DFT results

pyrite-type platinum diarsenide by PW91 => unit cell volume 223.9 Å³, number of atoms in the cell 12
orthorhombic Zr3Ge3Ta2C2 (space group Fmmm, #69) by hybrid DFT (HSE06) => unit cell volume (Z = 4) 660.8 Å³, volume per atom 16.52 Å³
rhombohedral FeV3(PO4)6 (space group R3, #146) by r²SCAN+U => unit cell volume (hexagonal axes, Z = 3) 1288 Å³
Ga3AlSeTe3S2 (space group Cm) by DFT (PBEsol) => unit cell volume (20 atoms) 531.9 Å³, volume per atom 26.59 Å³
Ga3AlPSb3 (space group Amm2) by DFT (PBEsol) => unit cell volume 424.2 Å³, number of formula units Z 2
triclinic Y6CoI10 (space group P-1, #2) by r²SCAN+rVV10 => unit cell volume (17 atoms) 614.0 Å³, volume per atom 36.12 Å³
tetragonal lithium indium oxide by DFT (PBE) => unit cell volume (Z = 4) 181.9 Å³, volume per atom 11.37 Å³
monoclinic Bi5SbTe9 (space group Cm, #8) by SevenNet-l3i5+D3(BJ) (machine-learned potential) => unit cell volume 996.0 Å³, number of atoms in the cell 30, volume per atom 33.20 Å³
rhombohedral MgHg2Sn2Se5 (space group R3m, #160) by DFT (r2SCAN) => unit cell volume (hexagonal axes) 734.0 Å³, number of atoms in the cell 30
rock-salt PbSe (space group Fm-3m) by PET-OMAD-S (machine-learned potential) => unit cell volume (8 atoms) 227.5 Å³
tetragonal PrAlSi (space group I4_1md, #109) by rev-vdW-DF2 => unit cell volume (12 atoms) 262.1 Å³
tetragonal LaCuN (space group P4_2/mmc, #131) by BEEF-vdW => unit cell volume (Z = 2) 106.3 Å³
trigonal Cd3MnSe4 (space group P3m1, #156) by r²SCAN+rVV10 => unit cell volume 219.8 Å³, number of formula units Z 1
HfVO4 (space group R-3m) by DFT (PBEsol) => unit cell volume (hexagonal axes, Z = 3) 175.3 Å³
tetragonal CaY2SbN (space group P4/mmm, #123) by r²SCAN+SOC => unit cell volume 109.9 Å³, number of atoms in the cell 5, volume per atom 21.99 Å³
La8Y2Sb2SeS3 (space group C2/m) by HISS => unit cell volume 981.3 Å³, number of formula units Z 2